{"formula": "cubic CuCo₄GaS₈", "sg": "F4̄3m", "xc": "r²SCAN", "1D u_rms(Cu) at 298 K [Å]": 0.088, "1D u_rms(Co) at 298 K [Å]": 0.061, "1D u_rms(Ga) at 298 K [Å]": 0.073, "1D u_rms(S) at 298 K [Å]": 0.068}
{"formula": "orthorhombic LuBiO₃", "sg": "Pnma", "case": "tin dopant on a bismuth site, defect formation energy minimized over growth conditions", "xc": "r²SCAN with HSE06 band edges", "formation energy ΔEf with the Fermi level at the center of the bandgap [eV]": 1.44}
{"formula": "tetragonal Cu₂NiPS₄", "sg": "I4̄", "xc": "r²SCAN", "shortest P–S distance [Å]": 2.11, "shortest Ni–S distance [Å]": 2.22, "shortest Cu–S distance [Å]": 2.28}
{"formula": "GdPtSb", "sg": "F-43m", "case": "(100) surface, ending in Pt over GdSb, from the bulk band edges", "xc": "HSE", "CBM depth below vacuum [eV]": 3.52}
{"formula": "InN", "xc": "PBEsol, Reuss's bound at 300 K, on the crystal relaxed again in that", "bulk modulus K [GPa]": 132, "observed": "bulk modulus 139 GPa (wurtzite, X-ray)"}
{"formula": "RbSrTaO4", "sg": "P21/m", "xc": "r²SCAN", "hole effective mass along [010] [m₀]": 1.9}
{"formula": "perovskite CdVO₃", "sg": "Pnma", "xc": "r²SCAN+U", "ratio of bulk to shear moduli (K/G)": 2.14, "P-wave velocity VP [km s⁻¹]": 7.02, "speed of sound (transverse waves) [km s⁻¹]": 3.77, "Debye sound velocity vD [km s⁻¹]": 4.21, "Debye temperature θD [K]": 569, "glass limit of κ_lat [W/mK]": 1.7}
{"formula": "trigonal NiCr₂Te₆", "sg": "P3̄1m", "xc": "r²SCAN + SOC", "MAE per unit volume [MJ/m³]": -1.14, "magnetic anisotropy energy (MAE) [meV per magnetic atom]": -0.81}
{"formula": "Cr4Ga2CN", "sg": "P-3m1", "xc": "r²SCAN", "largest sphere-integrated spin magnetic moment [Bohr magnetons]": 2.23}
{"formula": "tetragonal TaNb₂Ge₂", "sg": "P4/mbm", "xc": "r²SCAN", "formation energy [eV/atom]": -0.46}
{"formula": "monoclinic LiGaW₂O₈", "sg": "P2/c", "case": "T = 300 K", "xc": "r²SCAN", "cubic-to-harmonic force ratio in percent at classical thermal displacements": 13, "percentage share of four-phonon interactions in the scattering of heat-conducting phonons": 6, "off-diagonal contribution to lattice thermal conductivity in percent": 13}
{"formula": "amorphous Te₀.₆₉As₀.₂Sb₀.₁₁", "xc": "r²SCAN+rVV10", "remark": "a learned potential made the glass", "harmonic specific heat at 500 K [J/g·K]": 0.212, "harmonic specific heat at 600 K [J/g·K]": 0.213}
{"formula": "rhombohedral ordered YMg₁.₅Zn₁.₅", "sg": "R3m", "xc": "r²SCAN", "absorption cross section per unit volume of a small sphere in water from 400 to 700 nm [μm²/μm³]": 14, "absorption cross section per unit volume of a small sphere in water from 700 to 1350 nm [μm²/μm³]": 6.4}
{"formula": "rhombohedral SrTiO₃", "sg": "R3̄c", "case": "europium dopant on a strontium site", "xc": "r²SCAN with HSE06 band edges", "remark": "By its imaginary polar vibration the perfect crystal would distort at 0 K, and these numbers are for the undistorted form", "(+/0) thermodynamic transition level above the valence band edge [eV]": 2.21, "(+/0) thermodynamic transition level below the conduction band edge [eV]": 1.20}
{"formula": "amorphous Co₀.₈₁Hf₀.₁Ta₀.₀₉", "xc": "r²SCAN", "remark": "a learned potential made the glass; some cells are partly ordered; this method failed its lab check", "lattice thermal conductivity at room temperature [W/mK]": 0.62}
{"formula": "tetragonal FeCo₈", "sg": "I4/mmm", "xc": "r²SCAN", "formation energy [eV/atom]": -0.05}